Computed values

PBE gives LiMnO4 in Cmcm a computed band-gap energy of 1.51 eV.
HSE06 gives manganese thiophosphate (MnPS3) in No. 12 a computed band-gap energy of 2.76 eV. In experiments on it, the optical gap is 3.0 eV (monoclinic).
r2SCAN+rVV10 gives RhPdLiI6 in No. 43 a computed band-gap energy of 0.43 eV.
PBE predicts that scheelite-type NaO4I has a computed band-gap energy of 1.88 eV.
GW (G₀W₀@r2SCAN) predicts that strontium borophosphate (SrBPO5) in No. 152 has a computed band-gap energy of 8.97 eV.
rVV10 gives SnGeSeTe in No. 160 a computed band-gap energy of 0.48 eV.
LDA predicts that CuAu-ordered Ga0.5Al0.5N (+1.6% (001) biaxial strain) has a computed band-gap energy of 2.97 eV.
r2SCAN+rVV10 gives elemental bismuth-V a computed band-gap energy of 0.00 eV. In experiments on Bi (phase not stated), the band gap is 0.8 eV (monolayer, planar honeycomb bonded to SiC(0001), topologically nontrivial gap).
r2SCANh predicts that barium zinc tantalum oxide (Ba3ZnTa2O9) in No. 194 has a computed band-gap energy of 4.89 eV.
PBEsol gives beta-trisilicon tetranitride a computed band-gap energy of 4.19 eV. As measured, Si3N4 (amorphous) has a band gap of 4.8 eV (photoelectron spectroscopy).
HSE06 gives chromic fluoride (CrF3) in No. 167 a computed band-gap energy of 5.21 eV.
HSE06@PBE predicts that monoclinic yttrium orthoniobate (-2.4% strain applied along the [100] axis) has a computed band-gap energy of 5.44 eV. When unstrained YNbO4 (C2/c) is measured, the band gap is 4.1 eV.
PBEsol gives BaCdAsF in P4/nmm a computed band-gap energy of 0.90 eV.
LDA gives NiPtCo in No. 44 (-1% (001) biaxial strain) a computed band-gap energy of 0.00 eV.
r2SCAN+rVV10 predicts that CaSrI2Br2 in No. 12 has a computed band-gap energy of 4.25 eV.
HSE06 predicts that ZnTl2O2Cl4 in No. 12 has a computed band-gap energy of 2.65 eV.
PBEsol predicts that thallium fluorosilicate (Tl2SiF6) in No. 225 (at the lattice parameters of K2SiF6) has a computed band-gap energy of 4.56 eV.
r2SCAN+rVV10 predicts that CuCaI in No. 164 has a computed band-gap energy of 0.00 eV.
HSE06 predicts that Mo2PbTl2O8 in No. 166 has a computed band-gap energy of 4.17 eV.
r²SCAN gives SnAg3F7 in No. 8 a computed band-gap energy of 1.41 eV.
DD-r2SCANH with spin-orbit coupling predicts that SrGa2Ge2O8 in P21/c has a computed band-gap energy of 7.15 eV.
r2SCAN0 gives zinc-blende beryllium monosulfide in No. 216 a computed band-gap energy of 5.02 eV. Experiment gives it a band gap of 5.5 eV.
HSE06 gives CeNF in No. 166 a computed band-gap energy of 2.12 eV.
HSEsol gives half-Heusler NiYSb ((001)-plane biaxial strain: +3.6%, cell clamped out of plane) a computed band-gap energy of 0.28 eV.
HSE06 gives YSeCl in No. 59 a computed band-gap energy of 3.20 eV.
HSE06+D3 gives Al4SiAs2S in I-42m a computed band-gap energy of 1.81 eV.
LDA predicts that TiVFe2 in P4/mmm (+1.2% uniaxial strain along [001]) has a computed band-gap energy of 0.00 eV.
LDA predicts that 1T-lithium titanium disulfide has a computed band-gap energy of 0.00 eV.
HSE06 gives ZnSbAs in No. 33 a computed band-gap energy of 0.91 eV.
PBEsol gives ZrPtGe in F-43m (-2% biaxial strain in the (111) plane) a computed band-gap energy of 1.15 eV.
r²SCAN predicts that Au3PtCa2Ba in No. 44 has a computed band-gap energy of 0.00 eV.
r²SCAN predicts that ZnCo2Mn2 in No. 92 has a computed band-gap energy of 0.00 eV.